{"compound": "I₃La", "space_group": "Cmcm", "system": "(010)-oriented surface, top layer I, then 2 I", "method": "r2SCAN+rVV10", "cleavage energy [meV Å⁻²]": 15.3, "half the trace of the surface stress tensor (tensile positive) [N/m]": 0.0}